LDA (VWN) run on AuPb (P2_1/m), in the AuSn lattice finished: N(E) within ~0.2 eV of EF = 0.368 states/eV per atom, average vF = 9.608 10⁵ m/s
DFT-r2SCAN run on Mg4Sb2N (I4/mmm) finished: N(E) within ~0.2 eV of EF = 0.395 states/eV per atom, arithmetic mean of the Voigt and Reuss shear moduli = 24.31 GPa, Young's modulus (Voigt–Reuss–Hill average) = 65.17 GPa, elastic stiffness coefficient c11 = 99.05 GPa, elastic stiffness coefficient c12 = 58.80 GPa, elastic stiffness coefficient c13 = 43.46 GPa
DFT (LDA) run on Sc3GaN (Pm-3m) finished: N(E) within ~0.2 eV of EF = 0.407 states/eV per atom, arithmetic mean of the Voigt and Reuss shear moduli = 98.45 GPa, Young's modulus (Voigt–Reuss–Hill average) = 235.4 GPa, elastic stiffness coefficient c11 = 279.9 GPa, elastic stiffness coefficient c12 = 53.30 GPa, elastic stiffness coefficient c44 = 89.64 GPa
DFT-PBEsol run on TiAuIn2 (P4/mmm), -1.2% uniaxial strain along [001] finished: N(E) within ~0.2 eV of EF = 0.529 states/eV per atom, average vF = 4.395 10⁵ m/s, E_strained − E_unstrained = 0.824 meV/atom, applied uniaxial stress (σ > 0 for tension) = -1.266 GPa
DFT-PBEsol run on LaZrCo2Si2 (P-3m1) finished: N(E) within ~0.2 eV of EF = 0.795 states/eV per atom
DFT-HSE06 run on Be5Co (F-43m) finished: N(E) within ~0.2 eV of EF = 0.311 states/eV per atom
DFT-r2SCAN run on ScAgCuCd (F-43m), in the ScAgCuIn lattice finished: N(E) within ~0.2 eV of EF = 0.595 states/eV per atom, average vF = 5.386 10⁵ m/s
DFT (LDA) run on Fe2AlSi (P4/mmm) finished: N(E) within ~0.2 eV of EF = 0.852 states/eV per atom, average vF = 2.881 10⁵ m/s, arithmetic mean of the Voigt and Reuss shear moduli = 143.4 GPa, Young's modulus (Voigt–Reuss–Hill average) = 358.9 GPa, elastic stiffness coefficient c11 = 402.7 GPa, elastic stiffness coefficient c12 = 166.6 GPa